* TiCuB (space group Cmcm), (001) slab, 4.5 Å film: DFT (PBEsol) mean density of states in a window of roughly ±0.2 eV centred on E_F 0.611 states/eV per atom